Calculated properties

In incorporated on the Sn sublattice next to N incorporated on the O sublattice (In$_{Sn}$–N$_{O}$) in rutile SnO$_2$ [No. 136] was studied in HSE, where its metastable acceptor ionization energy (0/−) equals 1.26 eV and its metastable (0/−) defect level below the bottom of the conduction band equals 1.58 eV. F on O's site next to Hf on Ge's site in alpha-quartz GeO2 [P3121] was studied in HSE (remark: F_O–Hf_Ge(-1) has rearranged away from the named sites), where its metastable acceptor ionization energy (0/−) equals 3.72 eV and its metastable (0/−) defect level below the bottom of the conduction band equals 1.75 eV.